rhombohedral Ni3Pt4 (R3, #146) / r²SCAN / magnetic moment per formula unit: 4.17 μB
orthorhombic Ca4Mn6MoO16 (Fmm2, #42) / PBE+U / magnetic moment per formula unit: 0.00 μB